rigid-ion Morse (force field) run on Zr3TiO8 in C222 finished: cell volume = 325.3 Å³, number of formula units Z = 2